Pd2CuSi (Cmcm) by r²SCAN -> unit cell volume (Z = 4) 215.7 Å³, volume per atom 13.48 Å³
DyCu₂Si₂ (I4/mmm) by r²SCAN -> unit cell volume 154.8 Å³, number of formula units Z 2
ordered In₀.₅Al₀.₅N (P3m1) by WC -> unit cell volume 52.26 Å³, number of atoms in the cell 4, volume per atom 13.07 Å³
TaCuZn₂ (P4mm) by r²SCAN -> unit cell volume (Z = 1) 56.80 Å³
B₇C₆N₇ (R3m) by r²SCAN -> unit cell volume (hexagonal axes) 349.8 Å³, number of formula units Z 3
VFe6Ge (R3m) by r²SCAN -> unit cell volume (hexagonal axes, Z = 3) 290.6 Å³
LaNbF₇ (P2₁/c) by r2SCAN+rVV10 -> unit cell volume 465.1 Å³, number of formula units Z 4
ScMgPt (Pnma) by r²SCAN -> unit cell volume 227.4 Å³, number of atoms in the cell 12, volume per atom 18.95 Å³
silicon (Si) by MEAM (force field) -> unit cell volume 159.8 Å³, number of atoms in the cell 8
In₂Ga₃As₅ (I4̄m2) by BEEF-vdW -> unit cell volume 530.5 Å³, number of formula units Z 2, volume per atom 26.53 Å³
HfZr₂GeO₈ (C222) by PBEsol -> unit cell volume (24 atoms) 316.2 Å³
CaEu₄N₃ (R3m) by r²SCAN -> unit cell volume (hexagonal axes, 24 atoms) 539.5 Å³, volume per atom 22.48 Å³
ordered Al₀.₅Ga₁.₅S₃ (P1) by HSE06 -> unit cell volume 222.6 Å³, number of atoms in the cell 10, volume per atom 22.26 Å³
Sr₆GeO₈ (Fm3̄m) by rigid-ion Morse (force field) -> unit cell volume (60 atoms) 1019 Å³
LaAuGa2 (Cmcm) by vdW-DF2 -> unit cell volume 387.9 Å³, number of formula units Z 4
AuVF₆ (R3̄) by TM -> unit cell volume (hexagonal axes, 24 atoms) 313.0 Å³
Ni₂CuIn (P4/mmm) by SevenNet-l3i5 (machine-learned potential) -> unit cell volume 53.57 Å³, number of formula units Z 1
KNaLi₂Be₄Sb₃P (Cm) by PBEsol -> unit cell volume 461.1 Å³, number of formula units Z 2
MgO2 (Pa-3) by r²SCAN -> unit cell volume 113.0 Å³, number of formula units Z 4
MnP-type palladium monogermanide by PET-OMat-S (machine-learned potential) -> unit cell volume (8 atoms) 133.0 Å³, volume per atom 16.63 Å³
FeCrCl₄ (P2₁2₁2) by r2SCAN+U+rVV10 -> unit cell volume 256.9 Å³, number of formula units Z 2, volume per atom 21.41 Å³
MgNb2O5 (Cmcm) by r²SCAN -> unit cell volume 451.5 Å³, number of atoms in the cell 32
Cu₃Nb₂O₈ (P1̄) by HSE06 (remark: not the ground state) -> unit cell volume 151.1 Å³, number of atoms in the cell 13
CoMn₂NbO₆ (P1) by r²SCAN -> unit cell volume (Z = 1) 109.3 Å³